Simulation summary

monoclinic Ge3 O8 Zr1 [P2] | HSE06 | unit cell volume: 118.4 Å³ | number of formula units Z: 1
orthorhombic Cd1 Hg3 Te4 [Amm2] | LDA | unit cell volume: 541.5 Å³ | number of formula units Z: 2